Crystal	Symmetry	Theory	Result
La-Pd-Pt compound LaPd3Pt2	#65	DFT (LDA)	cell volume 211.2 Å³; number of atoms in the cell 12
YAl2BN4	#6	SevenNet-0 (machine-learned potential)	cell volume (Z = 1) 98.36 Å³